Calculated properties

crystal	space group	theory	remark	result
tetragonal Pd3TiSr2As4	No. 115	r²SCAN	-	energy above the ground-state hull 57 meV per atom; E_coh 4.12 eV/atom; DOS at EF 0.35 per eV per atom; bare Sommerfeld coefficient 8.3 mJ/(mol K²); theoretical density 6.91 g cm⁻³
tetragonal OsRuPr2P2O2	No. 115	r²SCAN	4f levels left out	energy above the ground-state hull 0.0 meV per atom; DOS at EF 0.23 per eV per atom; bare Sommerfeld coefficient 4.40 mJ/(mol K²); theoretical density 8.09 g cm⁻³; formation energy with SOC -2.070 eV/atom